Simulation summary

## V5Ge (space group No. 65)
SevenNet-l3i5 (machine-learned potential) results
volume of the unit cell: 163.3 Å³
number of formula units Z: 2